Y5Sc3S8 (R-3m) | r²SCAN | Fermi-level density of states: 0.51 per eV per atom
BaCuAs2 (Fmm2) | r²SCAN | colour parameter L*: 65 | a* coordinate in CIELAB color space: 5 | CIELAB b*: 1 | C* (CIELAB color): 5
Ba3LaCuAs4 (Cm) | r²SCAN | magnetic moment per atom: 0.00 μB/atom
Sc3Ni3Si (C2/m) | r²SCAN | bare Drude plasma energy: 2.98 eV | unscreened plasma energy (minimum over polarisation directions): 1.83 eV | lowest volume plasmon energy Ep: 14.51 eV | Q_LSP (−ε′/ε″) at 633 nm: 0.19 | solar absorptance αs (opaque): 41 % | luminous transmittance T_lum for a 10 nm thin film: 27 %
Tl3Y2SbS6 (C2/m) | r²SCAN+rVV10 | K0: 52 GPa
SrAu5Sn2 (Immm) | r²SCAN | imaginary part of the interband dielectric function at 3 eV: 8.3 | imaginary part of the interband dielectric function at 5 eV: 5.1
NaLa2BiTeSe (P-3m1) | rev-vdW-DF2 | cell volume per atom: 32.8 Å³/atom
SrPdPt2Ga2 (P-3m1) | r²SCAN | width of the energy range where the principal components of Re ε differ in sign: 0.00 eV | mean interband ε″ (800–2500 nm): 27